tetragonal YRh<sub>2</sub>GeSi (space group I4mm, no. 107) / r²SCAN / rms electron speed at E<sub>F</sub>: 0.47 ×10⁶ m/s / electron–phonon coupling-weighted log-average phonon energy ħω_log: 20 meV / ħω̄_2: 26 meV / electron-phonon coupling constant λ times mean square phonon energy: 240 meV² / phonon energy at which the cumulative electron-phonon coupling λ(ω) reaches half its total: 18 meV / maximum phonon energy: 49 meV